First-principles data

compound & symmetry & theory & remark & result \\
\hline
Cr2 N4 Ti1 V1 & No. 6 & hybrid DFT (HSE06) & doubtful; another spin order may be lower & net magnetic moment 3.77 μB per formula unit \\
Cd4 Se3 Te1 & No. 25 & r²SCAN+rVV10 & - & net moment 0.00 μB/formula unit \\
Ca1 F6 Mo1 & No. 148 & r²SCAN+U & - & total magnetic moment 2.0 μB per formula unit \\
Ba4 Np1 O12 Zr3 & No. 229 & r²SCAN+U & - & magnetic moment per formula unit 0.00 μB \\
Hf1 Mo1 Se6 Ta1 & No. 176 & r²SCAN+rVV10 & - & magnetic moment 0.00 μB per formula unit \\
In1 Na1 O6 Ti2 & No. 31 & DFT (r2SCAN) & - & net magnetic moment 0.00 μB per formula unit \\
Ga1 Pd1 Zr4 & No. 97 & DFT (r2SCAN) & - & magnetic moment per formula unit 0.00 μB \\
Al1 Fe2 Mn1 & No. 71 & DFT (r2SCAN) & - & net moment 0.00 μB per formula unit \\